First-principles data

compound & symmetry & case & method & result & observed \\
\hline
tetragonal C7 Ge1 Si6 & I$\bar{4}$m2, No. 119 & - & DFT (PBEsol) & bulk modulus B 217 GPa & - \\
monoclinic elemental silicon (Si) & C2/m, No. 12 & at 0.5 GPa & r2SCAN meta-GGA & wavenumber of the lowest-lying optical phonon at the Brillouin zone centre (negative if imaginary) 97.62 cm⁻¹; average κ$_{L}$ at 300 K 64.28 W/m-K; mean phonon thermal conductivity κ$_{ph}$ at 300 K, excluding phonon-isotope scattering 66.90 W/m-K & Si (Fd-3m): thermal conductivity = 1.45 W/(cm K) (n-type) \\